Computed values

| crystal | symmetry | functional | result |
|---|---|---|---|
| Cm4SiS3 | I4/mmm | r2SCAN | number of electrons in occupied 6d states per curium atom 2.2; number of electrons in occupied 5f states per curium atom 7.1; mean energy of the occupied curium 5f states measured from E$_{F}$ -3.84 eV; Si 3p orbital occupancy per atom 2.9; DOS-weighted average of E − E$_{F}$ over occupied Si 3p states -1.93 eV; S 3p orbital occupancy per atom 4.5 |
| tetragonal gold aluminum telluride AuAl$_{5}$Te$_{8}$ | P$\bar{4}$2m, No. 111 | r²SCAN+rVV10 | Au 5d orbital occupancy per atom 9.8; band center ε_5d − E$_{VBM}$ of occupied Au states -3.60 eV; Al 3p orbital occupancy per atom 1.8; Te 5s orbital occupancy per atom 1.7; band center ε_5s − E$_{VBM}$ of occupied Te states -11.67 eV; Te 5p orbital occupancy per atom 4.4 |
| triclinic C$_{9}$H$_{14}$CuF$_{3}$O$_{3}$S | P$\bar{1}$, No. 2 | r²SCAN+rVV10 | O 2p orbital occupancy per atom 4.8; band center ε_2p − E$_{VBM}$ of occupied O states -4.62 eV; S 3p orbital occupancy per atom 1.4; band center ε_3p − E$_{VBM}$ of occupied S states -7.60 eV; F 2p orbital occupancy per atom 5.1; band center ε_2p − E$_{VBM}$ of occupied F states -7.00 eV |
| monoclinic ordered NiTe$_{0.5}$Se$_{0.5}$ | Cm, No. 8 | r2SCAN | Ni 3d orbital occupancy per atom 8.8; DOS-weighted average of E − E$_{F}$ over occupied Ni 3d states -2.01 eV; Te 5s orbital occupancy per atom 1.8; DOS-weighted average of E − E$_{F}$ over occupied Te 5s states -11.99 eV; Te 5p orbital occupancy per atom 4.2; DOS-weighted average of E − E$_{F}$ over occupied Te 5p states -3.75 eV |
| monoclinic AgZn$_{3}$C$_{4}$O$_{12}$ | C2, No. 5 | r2SCAN | O 2p orbital occupancy per atom 4.9; band center ε_2p − E$_{VBM}$ of occupied O states -3.82 eV |
| monoclinic Y$_{3}$Sc$_{3}$Ni intermetallic | C2/m, No. 12 | r2SCAN | Y 4d orbital occupancy per atom 2.2; DOS-weighted average of E − E$_{F}$ over occupied Y 4d states -1.23 eV; Sc 3d orbital occupancy per atom 1.7; DOS-weighted average of E − E$_{F}$ over occupied Sc 3d states -1.03 eV; Ni 3d orbital occupancy per atom 8.8; DOS-weighted average of E − E$_{F}$ over occupied Ni 3d states -2.32 eV |
| orthorhombic yttrium tin sulfide Y$_{4}$SnS$_{2}$ | Cmcm, No. 63 | r²SCAN+rVV10 | S 3p orbital occupancy per atom 4.6; DOS-weighted average of E − E$_{F}$ over occupied S 3p states -5.22 eV |
| tetragonal magnesium cobalt silicide MgCo$_{2}$Si | P4/mmm, No. 123 | r2SCAN | Co 3d orbital occupancy per atom 8.1; DOS-weighted average of E − E$_{F}$ over occupied Co 3d states -2.06 eV; Si 3p orbital occupancy per atom 3.1; DOS-weighted average of E − E$_{F}$ over occupied Si 3p states -5.14 eV |
| MnFe14Ge | Cmmm | r2SCAN | Ge 4p orbital occupancy per atom 3.4; DOS-weighted average of E − E$_{F}$ over occupied Ge 4p states -4.45 eV |
| monoclinic Ni$_{3}$PtCu intermetallic | C2/m, No. 12 | r2SCAN | Ni 3d orbital occupancy per atom 8.8; DOS-weighted average of E − E$_{F}$ over occupied Ni 3d states -1.90 eV; Pt 5d orbital occupancy per atom 9.1; DOS-weighted average of E − E$_{F}$ over occupied Pt 5d states -3.95 eV; Cu 3d orbital occupancy per atom 9.8; DOS-weighted average of E − E$_{F}$ over occupied Cu 3d states -2.71 eV |
| monoclinic CeRbGeS$_{4}$ | P2$_{1}$/m, No. 11 | r²SCAN+rVV10 | Rb 4p orbital occupancy per atom 6.0; band center ε_4p − E$_{VBM}$ of occupied Rb states -11.27 eV; Ce 5d orbital occupancy per atom 1.7; Ce 4f orbital occupancy per atom 1.2; band center ε_4f − E$_{VBM}$ of occupied Ce states -0.26 eV; Ge 4s orbital occupancy per atom 1.1 |
| rhombohedral Sc$_{4}$MgCu$_{2}$Ag intermetallic | R$\bar{3}$m, No. 166 | r2SCAN | Sc 3d orbital occupancy per atom 2.0; DOS-weighted average of E − E$_{F}$ over occupied Sc 3d states -1.53 eV; Cu 3d orbital occupancy per atom 9.7; DOS-weighted average of E − E$_{F}$ over occupied Cu 3d states -3.11 eV; Ag 4d orbital occupancy per atom 9.7; DOS-weighted average of E − E$_{F}$ over occupied Ag 4d states -5.68 eV |
| tetragonal Ni$_{15}$PdZn$_{4}$ intermetallic | P4/mmm, No. 123 | r2SCAN | Ni 3d orbital occupancy per atom 8.9; DOS-weighted average of E − E$_{F}$ over occupied Ni 3d states -1.91 eV; Pd 4d orbital occupancy per atom 9.3; DOS-weighted average of E − E$_{F}$ over occupied Pd 4d states -3.82 eV; Zn 3d orbital occupancy per atom 10; DOS-weighted average of E − E$_{F}$ over occupied Zn 3d states -7.30 eV |
| triclinic Ag$_{4}$SF | P$\bar{1}$, No. 2 | r2SCAN | Ag 4d orbital occupancy per atom 9.8; band center ε_4d − E$_{VBM}$ of occupied Ag states -4.24 eV; S 3p orbital occupancy per atom 4.9; band center ε_3p − E$_{VBM}$ of occupied S states -3.68 eV; F 2p orbital occupancy per atom 5.7; band center ε_2p − E$_{VBM}$ of occupied F states -5.04 eV |
| rhombohedral Sr$_{3}$Ag$_{2}$In$_{7}$ intermetallic | R$\bar{3}$m, No. 166 | r2SCAN | Ag 4d orbital occupancy per atom 9.8; DOS-weighted average of E − E$_{F}$ over occupied Ag 4d states -5.17 eV; In 5s orbital occupancy per atom 1.2; DOS-weighted average of E − E$_{F}$ over occupied In 5s states -5.48 eV; In 5p orbital occupancy per atom 2.5; DOS-weighted average of E − E$_{F}$ over occupied In 5p states -2.66 eV |
| orthorhombic La$_{3}$InSn$_{4}$ intermetallic | Fmm2, No. 42 | r2SCAN | La 5d orbital occupancy per atom 2.2; DOS-weighted average of E − E$_{F}$ over occupied La 5d states -2.26 eV; La 4f orbital occupancy per atom 0.2; DOS-weighted average of E − E$_{F}$ over occupied La 4f states -1.26 eV; In 5s orbital occupancy per atom 1.2; DOS-weighted average of E − E$_{F}$ over occupied In 5s states -5.49 eV |
| monoclinic bismuth iron hafnium oxide Bi$_{2}$FeHfO$_{6}$ | P2$_{1}$/c, No. 14 | r²SCAN+U | Bi 6s orbital occupancy per atom 1.8; band center ε_6s − E$_{VBM}$ of occupied Bi states -8.99 eV; Bi 6p orbital occupancy per atom 1.3; band center ε_6p − E$_{VBM}$ of occupied Bi states -4.76 eV; Fe 3d orbital occupancy per atom 6.2; band center ε_3d − E$_{VBM}$ of occupied Fe states -3.30 eV |
| trigonal NaAsTeO$_{6}$ | P$\bar{3}$1c, No. 163 | r2SCAN | As 4s orbital occupancy per atom 0.7; band center ε_4s − E$_{VBM}$ of occupied As states -9.09 eV; As 4p orbital occupancy per atom 1.2; band center ε_4p − E$_{VBM}$ of occupied As states -4.89 eV; Te 5s orbital occupancy per atom 0.8; band center ε_5s − E$_{VBM}$ of occupied Te states -9.28 eV |
| monoclinic iridium oxide Ir$_{2}$O$_{5}$ | C2/c, No. 15 | r2SCAN | Ir 5d orbital occupancy per atom 6.4; DOS-weighted average of E − E$_{F}$ over occupied Ir 5d states -4.41 eV; O 2p orbital occupancy per atom 4.7; DOS-weighted average of E − E$_{F}$ over occupied O 2p states -4.84 eV |
| orthorhombic lead platinum oxide Pb$_{2}$PtO$_{6}$ | Pnnm, No. 58 | r2SCAN | O 2p orbital occupancy per atom 4.8; band center ε_2p − E$_{VBM}$ of occupied O states -3.16 eV |
| tetragonal rhodium neptunium oxide RhNpO$_{4}$ | I4$_{1}$md, No. 109 | r²SCAN+U | O 2p orbital occupancy per atom 4.6; band center ε_2p − E$_{VBM}$ of occupied O states -3.89 eV |
| Ba4N2ClF | R-3m | r²SCAN+rVV10 | Ba 5p orbital occupancy per atom 5.9; band center ε_5p − E$_{VBM}$ of occupied Ba states -12.51 eV; N 2p orbital occupancy per atom 4.7; band center ε_2p − E$_{VBM}$ of occupied N states -0.43 eV; Cl 3p orbital occupancy per atom 5.7; band center ε_3p − E$_{VBM}$ of occupied Cl states -4.63 eV |
| Ba5La | Cm | r2SCAN | Ba 5p orbital occupancy per atom 6.0; DOS-weighted average of E − E$_{F}$ over occupied Ba 5p states -14.58 eV; La 5d orbital occupancy per atom 2.6; DOS-weighted average of E − E$_{F}$ over occupied La 5d states -0.68 eV; La 4f orbital occupancy per atom 0.1; DOS-weighted average of E − E$_{F}$ over occupied La 4f states -0.60 eV |
| triclinic C$_{14}$H$_{15}$ClHg$_{2}$I$_{2}$N$_{2}$OS | P$\bar{1}$, No. 2 | r²SCAN+rVV10 | C 2p orbital occupancy per atom 2.9; band center ε_2p − E$_{VBM}$ of occupied C states -4.89 eV; O 2p orbital occupancy per atom 4.9; band center ε_2p − E$_{VBM}$ of occupied O states -2.76 eV; S 3p orbital occupancy per atom 2.7; band center ε_3p − E$_{VBM}$ of occupied S states -4.49 eV |